First-principles data

Within AMSET without the carriers' screening of phonons (r2SCAN's bands fitted to HSE06's, with spin-orbit coupling), Ge1 In1 O3 (space group P-31m) is found to have a μ<sub>e</sub> (AMSET, 900 K) of 20 cm²/(V s), a peak n-type thermoelectric power factor S²σ at 900 K from AMSET of 2.7 μW/(cm K²), a Seebeck coefficient calculated with AMSET at 900 K and an electron concentration of 10¹⁹ cm⁻³ of -259 μV/K, a peak dimensionless figure of merit for electron carriers at 900 K with an assumed phonon thermal conductivity κ<sub>ph</sub> of 0.20, an electron mobility μ<sub>e</sub> at 900 K along the second-highest-mobility axis (AMSET) of 18 cm²/(V s) and a Fröhlich scattering rate for electrons in the pristine material at 900 K of 294.0 per ps.